Computed values

## Y2Ga2Te (yttrium gallium telluride) (space group R-3m)
DFT (r2SCAN) results
Re(ε) at 633 nm: 11
ε″(633 nm): 17

## MgPt5Ge (magnesium platinum germanide) (space group P4/mmm)
DFT (r2SCAN) results
Re(ε) at 633 nm: -2.7
ε″(633 nm): 26

## CoNiPd2 (space group P4/mmm)
DFT (r2SCAN) results
Re(ε) at 633 nm: -14
ε″(633 nm): 24

## YSc2Se3 (yttrium scandium selenide) (space group Immm)
DFT (r2SCAN) results
Re(ε) at 633 nm: -3.9
ε″(633 nm): 3.3

## Mg-Hf-Ir compound Mg5HfIr6 (space group Cmmm)
DFT (r2SCAN) results
Re(ε) at 633 nm: -1.8
ε″(633 nm): 15

## Nb-Ru-Rh-Ga compound NbRuRhGa (space group I-4m2)
DFT (r2SCAN) results
Re(ε) at 633 nm: 20
ε″(633 nm): 26

## Sc6In2O (scandium indium oxide) (space group Fm-3m)
DFT (r2SCAN) results
Re(ε) at 633 nm: 1.8
ε″(633 nm): 18

## Ti-Ni-Cu compound Ti2Ni4Cu3 (space group P-3m1)
DFT (r2SCAN) results
Re(ε) at 633 nm: 2.6
ε″(633 nm): 25

## Ti-Fe-Pt-Al compound TiFePtAl (space group F-43m)
DFT (r2SCAN) results
Re(ε) at 633 nm: 8.3
ε″(633 nm): 20

## V-Ru-Rh compound V5Ru6Rh (space group Immm)
DFT (r2SCAN) results
Re(ε) at 633 nm: 9.1
ε″(633 nm): 51

## Nb2VIr (space group P42/mmc)
DFT (r2SCAN) results
Re(ε) at 633 nm: -4.7
ε″(633 nm): 38

## RbLuCuSe3 (rubidium lutetium copper selenide) (space group Cmcm)
r²SCAN+rVV10 results
Re(ε) at 633 nm: 3.7
ε″(633 nm): 1.4